DFT results

Mg2GaPN4 (Pmn21) by r2SCAN, for one domain at 0 K -> size of the longitudinal piezoelectric coefficient d along c 5.5 pC/N